Calculated properties

At the DFT-r2SCAN level, Sc2AgZn2 in P4/mbm shows a ΔEf of -0.30 eV atom⁻¹.
According to DFT-r2SCAN, YZr3Ru4 in R-3m has a ΔEf of -0.63 eV atom⁻¹.
According to MACE-MPA-0 (machine-learned potential), Cd2FeHgTe4 in Pmm2 has a ΔEf of -0.21 eV atom⁻¹.
According to DFT-r2SCAN, Sc5RhPd4 in P4/mmm has a ΔEf of -0.94 eV atom⁻¹.
At the r2SCAN+D3(BJ) level, In2Sb2TeS3Se2 in Pm shows a ΔEf of -0.35 eV atom⁻¹.
At the DFT-r2SCAN level, LaUO2(CN2) in Cm shows a ΔEf of -2.12 eV atom⁻¹.
At the DFT-r2SCAN level, BaAu3Si2 in C2/m shows a ΔEf of -0.49 eV atom⁻¹.
At the DFT-PBEsol level, Zr2ZnC in R-3m shows a ΔEf of -0.61 eV atom⁻¹.
According to r2SCAN+rVV10, NaLuTe2 in R-3m has a ΔEf of -1.49 eV atom⁻¹.
At the DFT-PBEsol level, In2SeCl4 in I4/mmm shows a ΔEf of -0.58 eV atom⁻¹.
At the r2SCANh level, K2Si4O9 in P63/m shows a ΔEf of -2.89 eV atom⁻¹. Measurements on K2Si4O9 (phase not stated) find a formation enthalpy of -1035 kcal/mol, or -2.9921 eV/atom (298 K, crystalline, from the elements).
At the DFT-HSE06 level, Na2SrMgBi2 in P-4m2 shows a ΔEf of -0.53 eV atom⁻¹.
According to DFT-r2SCAN, ZrTi5 in Cmmm has a ΔEf of 0.10 eV atom⁻¹.
According to r2SCAN+rVV10, RbBCl4 in P-421c has a ΔEf of -1.61 eV atom⁻¹. In experiments on RbBCl4 (phase not stated), the formation enthalpy is -220.7 kcal/mol.
According to DFT-r2SCAN, Y2Rh3GaSi4 in P-4m2 has a ΔEf of -0.95 eV atom⁻¹.
At the DFT-r2SCAN level, Ca3Ni7Al2 in R-3m shows a ΔEf of -0.29 eV atom⁻¹.